N₂TiZr [P4/mmm, no. 123] by DFT-r2SCAN => unit-cell volume 43.79 Å³, number of formula units Z 1, volume per atom 10.95 Å³
Xe [Im-3m] by r2SCAN+D3(BJ) => unit-cell volume 125.4 Å³, number of atoms in the cell 2
I₂Mo₂O₅Sr₃ [I4/mmm, no. 139] by DFT-r2SCAN => unit-cell volume 474.2 Å³, number of atoms in the cell 24, volume per atom 19.76 Å³
InAl2GaP3As [Amm2] by MACE-MPA-0+D3(BJ) (machine-learned potential) => unit-cell volume 354.1 Å³, number of atoms in the cell 16
NbTa₄Te₄ [I4/m, no. 87] by DFT-r2SCAN (remark: doubtful: it relaxed to a cell whose proportions differ from the given one's by over 8%) => unit-cell volume 426.2 Å³, number of atoms in the cell 18, volume per atom 23.68 Å³
BrI₂Na₃ [P3̄m1, no. 164] by DFT-PBEsol => unit-cell volume (Z = 1) 183.1 Å³
Co₃Y [Cmcm, no. 63] by DFT-r2SCAN => unit-cell volume (Z = 12) 705.1 Å³
Zn5In2Te8 [I-4m2] by r2SCAN+rVV10 => unit-cell volume (30 atoms) 919.8 Å³, volume per atom 30.66 Å³
BiCa₆N₂Si [Fm3̄m, no. 225] by SCAN => unit-cell volume 902.3 Å³, number of formula units Z 4
Zn4HgSeTe4 [P1] by Stillinger-Weber (force field) => unit-cell volume 281.6 Å³, number of atoms in the cell 10
I₃Sb [C2/m, no. 12] by rVV10 => unit-cell volume 668.5 Å³, number of formula units Z 4
CoPd₂Zn₃ [P4/mmm, no. 123] by DFT-PBEsol => unit-cell volume 77.10 Å³, number of formula units Z 1, volume per atom 12.85 Å³
AuSn [I4/mmm, no. 139] by PET-MAD-S 1.6 (machine-learned potential) => unit-cell volume (Z = 4) 188.1 Å³
FORu [Pmn2₁, no. 31] by DFT-r2SCAN => unit-cell volume 68.76 Å³, number of formula units Z 2
As₅BGa₂In₂ [I4̄m2, no. 119] by DFT (LDA) => unit-cell volume (20 atoms) 444.8 Å³
ClH₂NRb₂ [P2₁/m, no. 11] by r2SCAN+rVV10 => unit-cell volume (12 atoms) 255.4 Å³
KTe₆U₂ [Immm, no. 71] by DFT (LDA) => unit-cell volume 559.2 Å³, number of formula units Z 2, volume per atom 31.07 Å³
D022 Al₃Ti [I4/mmm, no. 139] by DFT-HSE06 => unit-cell volume (Z = 2) 125.0 Å³, volume per atom 15.63 Å³
Cs₂H₆Pd [Fm3̄m, no. 225] by DFT-PBEsol => unit-cell volume 696.8 Å³, number of formula units Z 4
Pt [Fm-3m] by PET-MAD-S 1.6 (machine-learned potential) => unit-cell volume 61.66 Å³, number of atoms in the cell 4, volume per atom 15.42 Å³
Ni3Ga2Al [P4/mmm] by DFT-PBEsol => unit-cell volume 70.83 Å³, number of formula units Z 1
Ba₂CaGeTe₄ [P2/m, no. 10] by MACE-MPA-0 (machine-learned potential) => unit-cell volume 293.7 Å³, number of formula units Z 1, volume per atom 36.71 Å³
O₄RuTi [Cmmm, no. 65] by DFT-PBE => unit-cell volume (Z = 2) 129.4 Å³
PtRaS₂ [Cmcm, no. 63] by r2SCAN+U => unit-cell volume (16 atoms) 440.0 Å³
Al₂AsP [P3m1, no. 156] by PBEsol+D3(BJ)-ATM => unit-cell volume 253.5 Å³, number of formula units Z 3
Al₂CuMo [P4/mmm, no. 123] by DFT (LDA) => unit-cell volume (4 atoms) 53.85 Å³
AsEu₃P₅Zn₆ [P31m, no. 157] by MACE-MPA-0 (machine-learned potential) => unit-cell volume (15 atoms) 303.0 Å³
ZrNiCuAl [P63mc] by DFT (LDA) => unit-cell volume 114.0 Å³, number of formula units Z 2, volume per atom 14.25 Å³
MgNi₄O₈ [R3̄m, no. 166] by r2SCAN+U => unit-cell volume (hexagonal axes, 39 atoms) 404.8 Å³
C14 Be₂Mo [P6₃/mmc, no. 194] by DFT-PBEsol => unit-cell volume (Z = 4) 122.4 Å³
NTiV₂ [P4/nmm, no. 129] by DFT-r2SCAN => unit-cell volume (8 atoms) 93.92 Å³
Pd₈Ti₂Zr [C2/m, no. 12] by DFT-r2SCAN => unit-cell volume (Z = 2) 340.8 Å³, volume per atom 15.49 Å³